- C10H8N2O2Te (space group P-1, #2): SevenNet-l3i5+D3(BJ) (machine-learned potential) (remark: doubtful: it relaxed to a cell whose proportions differ from the given one's by over 8%) unit cell volume 484.6 Å³, number of formula units Z 2, volume per atom 10.53 Å³
- Ca2VO4 (space group Pbam): DFT (PBEsol) cell volume (Z = 2) 163.4 Å³